Computed values

Calculations on the Ba-Sr-Ag-Al compound BaSrAg5Al5 (Amm2) with r2SCAN meta-GGA yield an unscreened Drude plasma energy of 3.04 eV, a smallest eigenvalue of the unscreened plasma frequency tensor of 2.96 eV, a lowest-energy plasmon of 10.64 eV, a LSPR quality factor −ε′/ε″ (λ = 633 nm) of 0.10, a total solar absorptance of an opaque surface of 41 % and a visible transmittance T_vis at a film thickness of 10 nm of 21 %.
Calculations on CaHg4S3Te2 (R3m) with GGA-PBEsol yield a calculated band gap E_g of 0.00 eV.
With HSE06 hybrid DFT, we obtain for the rubidium gold fluoride RbAu2F7 (C2/c) a calculated min. direct gap of 3.99 eV, a calculated fundamental gap including spin–orbit effects of 3.84 eV and a calculated minimum direct band gap with spin-orbit coupling of 3.88 eV.
With r²SCAN+rVV10, we obtain for Se2Te4W3 (P3m1) (uniaxially strained by +0.8% along [1-100]) an electron effective mass of 0.43 mₑ.
Calculations on EuNi3 (R-3m) with SevenNet-0 (machine-learned potential) yield a lowest zone-centre optic mode frequency (negative when imaginary) of 68.05 cm⁻¹.
Calculations on the hafnium selenide Hf3Se2 (I4/mmm) (uniaxially strained by +1.5% along [110]) with r²SCAN+D3(BJ) yield an a of 3.562 angstrom, a cell length c of 16.69 angstrom, a density ρ of 10.88 g cm⁻³, a mean nearest-neighbour distance of 2.730 angstrom, a shortest center-to-vertex distance in the Se coordination polyhedron of 2.704 angstrom and a maximum first-shell Se–neighbour separation r_max of 2.833 angstrom.
With GGA-PBEsol, we obtain for the Ru-Co compound Ru9Co (P-6m2) an atomic volume of 13.1 Å³ per atom.
With r2SCAN meta-GGA, we obtain for the Sc-Ag-Ga compound Sc3AgGa (Cmcm) (remark: metallic, and in good metals electrons carry most of the heat) a ratio of bulk modulus to shear modulus of 1.96, a longitudinal sound velocity of 5.09 km/s, a transverse sound velocity of 2.81 km/s, an average elastic wave velocity v_m of 3.13 km/s, a Debye temperature of 340 K and a minimum lattice thermal conductivity κ_min of 0.79 W/m·K.